According to DFT-PBEsol, defect chalcopyrite zinc gallium telluride has a volume of the unit cell of 414.1 Å³ and a number of atoms in the cell of 14.

According to DFT (r2SCAN), Ag₆GaAl₅ (space group No. 12) has a unit cell volume of 396.5 Å³ and a number of atoms in the cell of 24.

At the DFT (r2SCAN) level, LiBaVO4 (space group C2/m) shows a conventional cell volume of 397.6 Å³ and a number of formula units Z of 4.

According to MACE-MPA-0 (machine-learned potential), Al2Ga2SiO8 (space group C2/m) has a unit cell volume (26 atoms) of 265.1 Å³ and a volume per atom of 10.19 Å³.

According to DFT (r2SCAN), W₇Cr (space group No. 166) has a unit cell volume (hexagonal axes, 48 atoms) of 740.2 Å³.

At the DFT (LDA) level, In₃Al₃N₂Sb₄ (space group No. 156) shows a unit cell volume of 290.5 Å³ and a number of formula units Z of 1.

According to DFT (r2SCAN), MgCuP (space group P4/nmm) has a unit cell volume of 89.48 Å³, a number of formula units Z of 2 and a volume per atom of 14.91 Å³.

At the DFT-PBE level, Sn₂ZrTiO₆ (space group No. 25) shows a unit cell volume of 144.5 Å³, a number of formula units Z of 1 and a volume per atom of 14.45 Å³.

According to DFT (LDA), LiTlBr₄ (space group No. 12) has a conventional cell volume (Z = 2) of 314.3 Å³.

According to DFT-PBE, wurtzite zinc(II) selenide has a unit cell volume of 97.08 Å³ and a number of formula units Z of 2.

At the r2SCAN+rVV10 level, Y₆BiTe₅ (space group No. 12) shows a unit cell volume of 702.7 Å³ and a number of formula units Z of 2.

At the BEEF-vdW level, SrCa₃N₄H₂ (space group No. 1) shows a volume of the conventional unit cell of 161.0 Å³ and a number of formula units Z of 1.

According to DFT (r2SCAN), Cr₄O₇ (space group No. 2) has a unit cell volume of 212.5 Å³ and a number of formula units Z of 2.

At the DFT (LDA) level, RbLiI₂ (space group No. 63) shows a volume of the unit cell of 574.9 Å³, a number of atoms in the cell of 16 and a volume per atom of 35.93 Å³.

At the rVV10 level, SnGeTe₃ (space group No. 162) shows a volume of the conventional unit cell of 330.4 Å³, a number of atoms in the cell of 10 and a volume per atom of 33.04 Å³.

At the DFT (LDA) level, KNaTl₂I₄ (space group No. 10) shows a unit cell volume (8 atoms) of 301.6 Å³.